DFT results

| compound | symmetry | functional | mixing enthalpy with respect to F-43m CuBr and F-43m AgBr [meV/atom] |
|---|---|---|---|
| CuAg3Br4 | P-43m, No. 215 | HSE06 hybrid DFT | 4.129 |